| formula | space group | method | result |
|---|---|---|---|
| tetragonal LaRh$_2$Ge$_2$ | P4/nmm, No. 129 | DFT-r2SCAN | DOS at E$_F$ 0.57 per eV per atom |
| hexagonal InB$_2$ | P6/mmm, No. 191 | DFT-r2SCAN | average DOS within approximately ±0.2 eV of the Fermi level 0.261 states/eV per atom; average v$_F$ 13.32 10⁵ m/s |